First-principles data

r²SCAN+rVV10 gives Ge (100) (Fd-3m) covered by PdSe2 (001) (Pbca) a work of separation of 0.712 J/m² and a shortest distance across of 2.59 Å.
r²SCAN+rVV10 gives NbIr (101) (P4/mmm) covered by Al (111) (Fm-3m) a work of separation of 4.31 J/m², a shortest distance across of 2.58 Å and a contact potential of -0.316 eV.
r²SCAN+rVV10 predicts that a film of Ta (110) on Ti5Si3 (10−10) (Mn5Si3 type) has a work of separation of 4.37 J/m², a work of adhesion (at most twice the metal's surface energy) of 4.37 J/m², a contact angle of 58 degrees and a spacing of 1.97 Å.
r²SCAN+rVV10 gives SrAgP (0001) (P63/mmc) covered by Sr2NBr (10-14) (R-3m) a work of separation of 0.703 J/m², a shortest distance across of 2.50 Å and an interface dipole of 0.573 eV.
r²SCAN+rVV10 gives Fm-3m Ag(100) on R-3m NaTlO2(10-14) (remark: this method failed a lab check: work of separation) a work of separation of 0.959 J/m².
r²SCAN+rVV10 gives BaGeF6 (11-20) (R-3m) covered by MgI2 (0001) (P-3m1) a work of separation of 0.17 J/m², a shortest distance across of 3.15 Å and an interface dipole of -0.14 eV.
r²SCAN+rVV10 predicts that ZrO2 (101) (P42/nmc) covered by NdCuS2 (001) (P21/c) has a work of separation of 0.97 J/m², a shortest distance across of 2.20 Å and an interface dipole of 0.52 eV.
r²SCAN+rVV10 predicts that P63/mmc Dy(10-10) on P6/mmm MgB2(10-11) has a work of separation of 2.68 J/m², a shortest distance across of 2.41 Å and a contact potential of -0.128 eV.
r²SCAN+rVV10 predicts that CdSe (10-10) (P63mc) covered by MgCu2 (111) (Fd-3m) (remark: this method failed a lab check: work of separation) has a work of separation of 1.25 J/m².
r²SCAN+rVV10 gives Pnma GeS(100) on Fm-3m LaP(100) a work of separation of 0.912 J/m², a shortest distance across of 2.54 Å and an interface dipole of 0.769 eV.
r²SCAN+rVV10 predicts that Im-3m Na(110) on Pnma NiGe(001), fit 3 has a work of separation of 1.37 J/m², a shortest distance across of 2.81 Å and a contact potential of -1.64 eV.
r²SCAN+rVV10 predicts that Ge (110) (Fd-3m) covered by AgGaS2 (101) (I-42d) has a work of separation of 1.07 J/m², a shortest distance across of 2.32 Å and an interface dipole of 0.28 eV.
r²SCAN+rVV10 predicts that SrSe (100) (Fm-3m) covered by SnS2 (0001) (P-3m1) has a work of separation of 0.337 J/m², a shortest distance across of 3.38 Å and an interface dipole of 0.600 eV.
r²SCAN+rVV10 gives ZrGeTe4 (010) (Cmc21) covered by YPd3 (110) (Pm-3m) (remark: this method failed a lab check: work of separation) a work of separation of 1.47 J/m².
r²SCAN+rVV10 gives SnO (001) (P4/nmm) covered by GaSb (100) (F-43m) a work of separation of 0.25 J/m², a shortest distance across of 2.96 Å and an interface dipole of 0.45 eV.
r²SCAN+rVV10 gives GeTe (100) (Fm-3m) covered by TiC (100) (Fm-3m) (remark: this method failed a lab check: work of separation) a work of separation of 0.94 J/m².